Computed values

| Crystal | Symmetry | Functional | Result |
|---|---|---|---|
| ScIrAs | P-62m | r2SCAN meta-GGA | scandium 3d occupation number per atom 2.0; EF-referenced center of mass of the occupied Sc 3d partial DOS -2.80 eV; iridium 5d occupation number per atom 8.0; EF-referenced center of mass of the occupied Ir 5d partial DOS -3.43 eV; arsenic 4s occupation number per atom 1.5; EF-referenced center of mass of the occupied As 4s partial DOS -12.83 eV |
| K2CuCl4·2H2O | P42/mnm | r2SCAN+U | potassium 3p occupation number per atom 6.0; K 3p-band center vs. VBM (occupied states) -11.77 eV; copper 3d occupation number per atom 9.2; Cu 3d-band center vs. VBM (occupied states) -3.44 eV; oxygen 2p occupation number per atom 5.1; O 2p-band center vs. VBM (occupied states) -4.81 eV |
| GdYbRh2B2N2 | P4mm | r2SCAN meta-GGA | nitrogen 2p occupation number per atom 4.0; EF-referenced center of mass of the occupied N 2p partial DOS -4.29 eV |
| Na2WF7 | C2/c | r2SCAN+U | tungsten 5d occupation number per atom 2.9; W 5d-band center vs. VBM (occupied states) -5.67 eV; fluorine 2p occupation number per atom 5.6; F 2p-band center vs. VBM (occupied states) -4.78 eV |
| Ca3GeTe4 | Pmn2_1 | r2SCAN+rVV10 | germanium 4s occupation number per atom 1.9; Ge 4s-band center vs. VBM (occupied states) -6.66 eV; germanium 4p occupation number per atom 2.1; tellurium 5s occupation number per atom 1.8; Te 5s-band center vs. VBM (occupied states) -10.25 eV; tellurium 5p occupation number per atom 5.1 |
| Ca3Pd4P4 | Immm | r2SCAN meta-GGA | palladium 4d occupation number per atom 9.3; EF-referenced center of mass of the occupied Pd 4d partial DOS -3.66 eV; phosphorus 3p occupation number per atom 4.1; EF-referenced center of mass of the occupied P 3p partial DOS -3.81 eV |
| La2NTeF | I-4m2 | r2SCAN meta-GGA | lanthanum 5d occupation number per atom 1.5; La 5d-band center vs. VBM (occupied states) -2.97 eV; lanthanum 4f occupation number per atom 0.2; La 4f-band center vs. VBM (occupied states) -1.55 eV; nitrogen 2p occupation number per atom 3.9; N 2p-band center vs. VBM (occupied states) -1.09 eV |
| Pt7GaGe2 (platinum gallium germanide) | I4/mmm | r2SCAN meta-GGA | germanium 4s occupation number per atom 1.4; EF-referenced center of mass of the occupied Ge 4s partial DOS -10.28 eV; germanium 4p occupation number per atom 2.8; EF-referenced center of mass of the occupied Ge 4p partial DOS -5.15 eV |
| intermetallic GdNiZn | P-62m | r2SCAN meta-GGA | gadolinium 5d occupation number per atom 2.6; EF-referenced center of mass of the occupied Gd 5d partial DOS -2.22 eV; gadolinium 4f occupation number per atom 7.1; EF-referenced center of mass of the occupied Gd 4f partial DOS -4.96 eV; nickel 3d occupation number per atom 8.9; EF-referenced center of mass of the occupied Ni 3d partial DOS -1.79 eV |
| intermetallic Nb14MoRh | P4/mmm | r2SCAN meta-GGA | niobium 4d occupation number per atom 4.2; EF-referenced center of mass of the occupied Nb 4d partial DOS -1.76 eV; molybdenum 4d occupation number per atom 5.2; EF-referenced center of mass of the occupied Mo 4d partial DOS -1.95 eV; rhodium 4d occupation number per atom 8.1; EF-referenced center of mass of the occupied Rh 4d partial DOS -3.05 eV |
| intermetallic SrRhZn3 | C2/m | r2SCAN meta-GGA | rhodium 4d occupation number per atom 8.9; EF-referenced center of mass of the occupied Rh 4d partial DOS -2.31 eV; zinc 3d occupation number per atom 10; EF-referenced center of mass of the occupied Zn 3d partial DOS -7.41 eV |
| Ca5Zn2Sb | I4/mcm | r2SCAN meta-GGA | zinc 3d occupation number per atom 10; EF-referenced center of mass of the occupied Zn 3d partial DOS -7.24 eV; antimony 5s occupation number per atom 1.8; EF-referenced center of mass of the occupied Sb 5s partial DOS -9.51 eV; antimony 5p occupation number per atom 4.9; EF-referenced center of mass of the occupied Sb 5p partial DOS -2.70 eV |